r2SCAN with HSE06 band edges run on 4H-SiC(0001) covered by TaV2 (remark: this method failed its lab check) finished: n-type barrier height = 1.40 eV, p-type barrier height = 1.73 eV
r2SCAN+rVV10 with HSE06 band edges run on Si2N2O(110) with a Sc(0001) overlayer finished: n-type barrier height = 2.91 eV
r2SCAN+rVV10 with HSE06 band edges run on cubic LuMg(111)/trigonal La2O3(0001) (remark: this method failed a lab check: a barrier's change between two metals on one substrate) finished: n-type barrier height = 1.09 eV, p-type barrier height = 4.18 eV
r2SCAN with HSE06 band edges run on α-Ga2O3(0001) covered by Zn (remark: this method failed its lab check) finished: n-type barrier height = 0.51 eV, p-type barrier height = 4.12 eV